DFT results

Task: estimate the SevenNet-0 (machine-learned potential) result for Cs (Im-3m) (remark: doubtful: the result may have an error that comes from the set-up or the analysis).
Answer: volume of the conventional unit cell 216.1 Å³, number of atoms in the cell 2 and volume per atom 108.1 Å³

Task: estimate the DFT (LDA) result for CoCu₃ (Cmmm).
Answer: volume of the conventional unit cell (Z = 2) 85.97 Å³

Q: What does PET-OMat-S (machine-learned potential) give for Rh₄Sc₄Te₃S (P4̄3m)?
A: The volume of the conventional unit cell is 241.6 Å³ and the number of atoms in the cell is 12.

Q: What does DFT-r2SCAN give for RhGa₁₄SiN₁₆ (Cm)?
A: The volume of the conventional unit cell (Z = 2) is 728.3 Å³ and the volume per atom is 11.38 Å³.

Q: What does PET-OMAD-S (machine-learned potential) give for GaCuAgTi (F4̄3m)?
A: The volume of the conventional unit cell (16 atoms) is 234.4 Å³.

Q: What does DFT-r2SCAN give for Co₂TaP₂ (P3̄m1)?
A: The volume of the conventional unit cell (Z = 1) is 64.79 Å³.

Task: estimate the r2SCAN+U result for Ru₂NiBa₃O₉ (P3̄m1).
Answer: volume of the conventional unit cell (Z = 1) 194.6 Å³

Q: What does r2SCAN+rVV10 give for Cd₄TeSeS₂ (I4̄2m)?
A: The volume of the conventional unit cell (16 atoms) is 449.0 Å³ and the volume per atom is 28.06 Å³.

Q: What does DFT-r2SCAN give for V₃Zr₂Si₄ (P2₁/c)?
A: The volume of the conventional unit cell (18 atoms) is 267.7 Å³.

Task: estimate the DFT-PBE result for Sn₂Fe₃F₁₃ (C2).
Answer: volume of the conventional unit cell (36 atoms) 545.4 Å³ and volume per atom 15.15 Å³

Q: What does r2SCAN+D3(BJ) give for CdMgTe₂ (Pm)?
A: The volume of the conventional unit cell is 272.9 Å³ and the number of formula units Z is 2.

Task: estimate the DFT-PBE result for 18R-ZnS (R3m).
Answer: volume of the conventional unit cell (hexagonal axes) 726.9 Å³, number of formula units Z 18 and volume per atom 20.19 Å³

Task: estimate the AM05 result for MoSrF₆ (P312).
Answer: volume of the conventional unit cell 131.2 Å³ and number of formula units Z 1

Task: estimate the DFT-PBEsol result for AlTaO4 (P-421m).
Answer: volume of the conventional unit cell 127.6 Å³, number of formula units Z 2 and volume per atom 10.63 Å³

Task: estimate the r2SCAN+rVV10 result for MnSrCs₂I₆ (Fm3̄m).
Answer: volume of the conventional unit cell 1773 Å³ and number of atoms in the cell 40

Task: estimate the PET-MAD-S 1.6 (machine-learned potential) result for CSi₇ (I4̄2m).
Answer: volume of the conventional unit cell 274.0 Å³ and number of atoms in the cell 16

Task: estimate the DFT-HSE06 result for Nb2TaW6 (C2/m).
Answer: volume of the conventional unit cell 294.5 Å³, number of formula units Z 2 and volume per atom 16.36 Å³

Q: What does HSE06+D3(BJ) give for Hf2TiSeS5 (P1)?
A: The volume of the conventional unit cell (9 atoms) is 183.2 Å³.

Q: What does DFT-r2SCAN give for W₁₆Nb₄Ta₁₄CsS₄ (P4/mmm)?
A: The volume of the conventional unit cell is 703.6 Å³ and the number of atoms in the cell is 39.

Q: What does MACE-MPA-0 (machine-learned potential) give for Ti₂TaO₆ (P312)?
A: The volume of the conventional unit cell (Z = 1) is 98.92 Å³ and the volume per atom is 10.99 Å³.

Task: estimate the DFT (LDA) result for AlGa₂InP₄ (I4̄).
Answer: volume of the conventional unit cell 335.4 Å³, number of formula units Z 2 and volume per atom 20.96 Å³

Q: What does DFT-HSE06 give for CdFrP (P4/nmm) (remark: doubtful: the cell may not be fully relaxed)?
A: The volume of the conventional unit cell (6 atoms) is 191.7 Å³.

Task: estimate the HSE06+D3 result for GaInSeS₂ (R3̄m).
Answer: volume of the conventional unit cell (hexagonal axes, Z = 6) 682.2 Å³ and volume per atom 22.74 Å³

Q: What does DFT-HSE06 give for Ir₂CaSiGe (I4mm)?
A: The volume of the conventional unit cell is 171.8 Å³, the number of formula units Z is 2 and the volume per atom is 17.18 Å³.

Task: estimate the PET-MAD-S 1.6 (machine-learned potential) result for layered LiRhO2 (R-3m).
Answer: volume of the conventional unit cell (hexagonal axes, 12 atoms) 111.9 Å³

Q: What does DFT-r2SCAN give for Au₂Ba₃ (P4/mbm)?
A: The volume of the conventional unit cell is 370.7 Å³, the number of atoms in the cell is 10 and the volume per atom is 37.07 Å³.

Task: estimate the DFT (LDA) result for trigonal Ge₂Sb₂Te₅.
Answer: volume of the conventional unit cell 255.6 Å³, number of atoms in the cell 9 and volume per atom 28.40 Å³

Task: estimate the PET-OMat-S+D3(BJ) (machine-learned potential) result for Al₂GaScN₄ (Pm).
Answer: volume of the conventional unit cell 92.66 Å³ and number of atoms in the cell 8

Task: estimate the DFT-HSE06 result for MoVHf₆Si₄ (C2/m).
Answer: volume of the conventional unit cell (Z = 2) 416.2 Å³

Q: What does DFT-r2SCAN give for Pb₃S₂Se (Immm)?
A: The volume of the conventional unit cell (Z = 2) is 331.1 Å³.

Task: estimate the SevenNet-0 (machine-learned potential) result for monoclinic GaInO₃ (C2/m).
Answer: volume of the conventional unit cell 256.9 Å³, number of atoms in the cell 20 and volume per atom 12.85 Å³

Q: What does DFT-r2SCAN give for α-BeO?
A: The volume of the conventional unit cell is 27.40 Å³, the number of atoms in the cell is 4 and the volume per atom is 6.850 Å³.